6H-perovskite ZnBa3Sb2O9 was studied in r²SCAN, where its mean phonon frequency (Ba) equals 97 cm-1, its mean phonon frequency (Zn) equals 164 cm-1, its mean phonon frequency (Sb) equals 242 cm-1 and its mean phonon frequency (O) equals 389 cm-1.
hexagonal BaLiP in #194 was studied in r²SCAN+rVV10, where its mean phonon frequency (Li) equals 323 cm-1, its mean phonon frequency (Ba) equals 80 cm-1 and its mean phonon frequency (P) equals 188 cm-1.
Within r²SCAN, monoclinic Sr2P2S6 in #14 is found to have a mean phonon frequency (Sr) of 100 cm-1, a mean phonon frequency (P) of 420 cm-1 and a mean phonon frequency (S) of 237 cm-1.
Within r²SCAN+U, MnHf(AsO4)2 in I-4m2 is found to have a mean phonon frequency (Mn) of 190 cm-1, a mean phonon frequency (Hf) of 157 cm-1, a mean phonon frequency (As) of 341 cm-1 and a mean phonon frequency (O) of 467 cm-1.
Within r²SCAN+U+rVV10, triclinic Ta2CrF12 in #2 is found to have a mean phonon frequency (Cr) of 239 cm-1, a mean phonon frequency (Ta) of 175 cm-1 and a mean phonon frequency (F) of 319 cm-1.
cubic VMgO2 in #227 was studied in r²SCAN+U, where its mean phonon frequency (Mg) equals 342 cm-1, its mean phonon frequency (V) equals 268 cm-1 and its mean phonon frequency (O) equals 442 cm-1.
Sb2(PO4)3 in R-3 was studied in r²SCAN, where its mean phonon frequency equals 489 cm-1, its Debye temperature of the mean phonon frequency equals 937 K, its widest phonon gap equals 304 cm-1, its zero point energy equals 90.9 meV/atom and its isochoric specific heat at 298 K equals 0.523 J/(g K).
cubic AlIrTiMg in #216 was studied in r²SCAN, where its mean phonon frequency (Mg) equals 293 cm-1, its mean phonon frequency (Ti) equals 258 cm-1, its mean phonon frequency (Ir) equals 116 cm-1 and its mean phonon frequency (Al) equals 293 cm-1.
tetragonal LaTeCl in #129 was studied in r²SCAN+rVV10, where its mean phonon frequency (La) equals 102 cm-1, its mean phonon frequency (Te) equals 98 cm-1 and its mean phonon frequency (Cl) equals 183 cm-1.
Within r²SCAN, monoclinic TiMn2S4 in #8 is found to have a mean phonon frequency (Mn) of 142 cm-1, a mean phonon frequency (Ti) of 183 cm-1 and a mean phonon frequency (S) of 234 cm-1.
Within r²SCAN, monoclinic Mg2Ag2TeO6 in #12 is found to have a mean phonon frequency (Ag) of 107 cm-1, a mean phonon frequency (Mg) of 327 cm-1, a mean phonon frequency (Te) of 257 cm-1 and a mean phonon frequency (O) of 470 cm-1.
Gd2WO6 in P212121 was studied in r²SCAN, where its mean phonon frequency (Gd) equals 133 cm-1, its mean phonon frequency (W) equals 192 cm-1 and its mean phonon frequency (O) equals 436 cm-1.